Simulation summary

linear response in PBEsol gives NbC8 (P6/mmm) a λ<sub>ep</sub> of 0.50.